Computed values

N12-SX predicts that trigonal ZrMo2S4Te2 (P-3m1, #164) has a calculated band gap of 0.0 eV.